First-principles data

- Sc6Ga2N (space group Fm-3m): r²SCAN cell length a 8.775 Å, ρ 4.160 g cm⁻³, mean nearest-neighbor separation 2.369 Å
- Ca5Se4S (space group Immm): r2SCAN+rVV10 electron DOS effective mass 1.0 m_e, effective density of states in the conduction band at 300 K 2.5e+19 cm^-3, energy difference between the first and second conduction bands 0.04 eV, effective mass of holes 0.75 m_e, DOS effective mass m*_DOS (holes) 0.90 m_e, effective density of states in the valence band at 300 K 2.1e+19 cm^-3